Simulation summary

Task: estimate the r2SCAN result for intermetallic Mg3La (#139).
Answer: resistivity from phonons at 300 K (in the basal plane) 55.67 μΩ cm, resistivity from phonons at 300 K (along c) 46.37 μΩ cm, electron-phonon coupling constant λ 0.379 and electrons' mean free path at 300 K 5.375 nm

Task: estimate the r2SCAN result for T′-CuLa2O4.
Answer: resistivity from phonons at 300 K (in the basal plane) 19.83 μΩ cm, resistivity from phonons at 300 K (along c) 55830 μΩ cm, electron-phonon coupling constant λ 0.183 and electrons' mean free path at 300 K 13.65 nm

Task: estimate the r2SCAN result for intermetallic Zr3Nb3Ir2 (#155).
Answer: resistivity from phonons at 300 K (in the basal plane) 37.91 μΩ cm, resistivity from phonons at 300 K (along c) 37.64 μΩ cm, electron-phonon coupling constant λ 0.448 and electrons' mean free path at 300 K 3.900 nm

Q: What does r2SCAN give for CaGeRu2Si (#107)?
A: The resistivity from phonons at 300 K (in the basal plane) is 18.30 μΩ cm, the resistivity from phonons at 300 K (along c) is 45.88 μΩ cm, the electron-phonon coupling constant λ is 0.184 and the electrons' mean free path at 300 K is 11.18 nm.